Computed values

We ran HSE on the CsZnBr3 (001) surface (C2/m, no. 12) (film 5.8 angstroms in thickness) and found that its calculated min. direct gap is 5.490 eV.
When interstitial Na in amorphous GeO2 (mean over sites, Fermi level at the valence band's top, against bcc Na) is calculated with r²SCAN (remark: the same calculation in HSE06 failed its lab check; a learned potential made the glass), the defect formation energy (q = +1) is -5.31 eV.
When Y2Ga2Se (C2/m, no. 12) is calculated with r²SCAN, the calculated band-gap energy is 0.00 eV.
We ran r²SCAN on Ba3Ca3Ag4 (Amm2, no. 38) and found that its g(E_F) is 0.79 per eV per atom.